{"formula": "Np1 Rb2 S4", "sg": "I4/mmm", "xc": "r2SCAN+rVV10", "energy above hull (E_hull) [meV per atom]": 117, "E_coh per atom [eV/atom]": 4.08, "ρ [g/cc]": 4.15, "DFT+SOC formation energy [eV/atom]": -1.403}
{"formula": "Gd1 O6 V1 Yb2", "sg": "C2/m", "xc": "DFT-HSE06", "theoretical minimum vertical gap between the valence and conduction bands [eV]": 0.68}
{"formula": "Al4Sb3As", "sg": "P-43m", "xc": "DFT-r2SCAN", "electron-phonon contribution to the band gap temperature coefficient at 300 K (fixed lattice) [meV/K]": -0.33, "fixed-lattice el-ph contribution to ΔE_g(ZPR) [meV]": -48, "electron-phonon renormalization of the band gap at 300 K (fixed lattice) [meV]": -119}
{"formula": "Gd2 Mo1 O6", "sg": "I4_1/acd", "case": "at 300 K", "xc": "DFT-r2SCAN", "κ_ph ∥ a [W/(m K)]": 3.2, "κ_L along b [W/(m K)]": 3.2, "κ_L along c [W/(m K)]": 2.0}
{"formula": "Pd1 Sn1 Zr1", "sg": "F-43m", "xc": "PBEsol+DMFT", "largest persistent d-electron local moment in the paramagnet [μB]": 0.019, "max. instantaneous d moment [μB]": 0.805}
{"formula": "Au1 O2 P1", "sg": "Pm", "xc": "r2SCAN+D3(BJ)", "compression modulus [GPa]": 52}
{"formula": "Cs2 Ni3 S4", "sg": "P6_3/mmc", "case": "at 600 K", "xc": "r2SCAN+rVV10", "v_median of heat carriers along the axis of smallest κ [km/s]": 1.7, "median τ of heat-carrying phonons along the direction of lowest κ [ps]": 6.8}
{"formula": "Co1 Mn1 Nb1 Ru1", "sg": "F-43m", "xc": "r2SCAN with spin–orbit coupling", "spin magnetisation [T]": 1.04}
{"formula": "NbO2F", "sg": "Amm2", "xc": "r2SCAN shifted to the HSE06 gap", "RI (long-wavelength limit)": 2.06, "clamped-ion dielectric permittivity ε(∞)": 4.26, "index of refraction at 589 nm": 2.16, "zero-frequency electronic birefringence Δn(0)": 0.357, "Δn at 589 nm": 0.425, "Abbe number (ν_d)": 14}
{"formula": "Hg1 K1 La1 Se3", "sg": "Cmcm", "xc": "r2SCAN+rVV10", "heat of formation [eV/atom]": -1.47}
{"formula": "Ag5 F12 In2", "sg": "C2/m", "xc": "r2SCAN shifted to the HSE06 gap", "theoretical E_onset − E_g [eV]": 0.02, "threshold energy for direct absorption of 10 per micrometer [eV]": 1.70, "limiting efficiency of a 0.5-micrometre-thick solar cell based on the direct absorption spectrum [%]": 27.3}
{"formula": "Si1−xGex (x = 0.25)/Si1−xGex (x = 0.625) heterostructure, (001) orientation, at the in-plane lattice constant of Si0.75Ge0.25", "xc": "HSE06 with spin–orbit coupling", "electron barrier from the first layer into the second layer [eV]": 0.183, "hole barrier from the first layer into the second layer [eV]": -0.389, "theoretical energy gap of the first layer [eV]": 1.020, "theoretical energy gap of the second layer [eV]": 0.814}
{"formula": "alpha-quartz germanium dioxide", "sg": "P3_121", "case": "N dopant on an O site neighboring a N dopant on an O site", "xc": "DFT-r2SCAN", "metastable transition level ε(0/-) measured from the VBM [eV]": 3.28, "metastable transition level ε(-/2-) measured from the VBM [eV]": 3.39}
{"formula": "S1 Se5 Sn2 Zr1", "sg": "P3m1", "xc": "DFT-HSE06", "theoretical smallest valence-to-conduction band gap at the same k-point [eV]": 1.637}
{"formula": "Ga1 La3 O6", "sg": "Cmc2_1", "case": "H interstitial", "xc": "DFT-HSE06", "transition level ε(+/-) measured from the VBM [eV]": 3.69, "transition level ε(+/-) measured down from the CBM [eV]": 1.79}
{"formula": "Mo2SSe3", "sg": "P3m1", "case": "-1.5% biaxial strain in the (0001) plane", "xc": "GFN1-xTB (tight binding)", "remark": "doubtful: it relaxed to a cell whose proportions differ from the given one's by over 8%", "lowest optical phonon frequency at Γ (imaginary shown as negative) [cm⁻¹]": 18.30}